formula & symmetry & theory & result \\
\hline
Ba$_{4}$EuPd$_{3}$O$_{12}$ (barium europium palladium oxide) & C2/m & r²SCAN & energy above hull (E$_{hull}$) 0.0 meV per atom; cohesive energy E$_{c}$ 4.78 eV/atom; density of states at the Fermi level 0.15 per eV per atom; Sommerfeld parameter γ from the bare DOS at E$_{F}$ 7.0 mJ/(mol K²); crystallographic density D$_{x}$ 6.76 g cm⁻³ \\
Rh3Ga & I4/mmm & r²SCAN & energy above hull (E$_{hull}$) 14 meV per atom; cohesive energy E$_{c}$ 5.14 eV/atom; density of states at the Fermi level 0.58 per eV per atom; Sommerfeld parameter γ from the bare DOS at E$_{F}$ 5.48 mJ/(mol K²); crystallographic density D$_{x}$ 11.43 g cm⁻³ \\
intermetallic VMoPt$_{6}$ & C2/m & r²SCAN & energy above hull (E$_{hull}$) 11 meV per atom; cohesive energy E$_{c}$ 5.96 eV/atom; density of states at the Fermi level 0.53 per eV per atom; Sommerfeld parameter γ from the bare DOS at E$_{F}$ 10.00 mJ/(mol K²); crystallographic density D$_{x}$ 18.22 g cm⁻³; formation energy per atom including spin-orbit coupling -0.392 eV/atom \\
TmNiC$_{2}$ (thulium nickel carbide) & Amm2 & r²SCAN & energy above hull (E$_{hull}$) 0.0 meV per atom; density of states at the Fermi level 0.23 per eV per atom; Sommerfeld parameter γ from the bare DOS at E$_{F}$ 2.20 mJ/(mol K²); crystallographic density D$_{x}$ 9.03 g cm⁻³ \\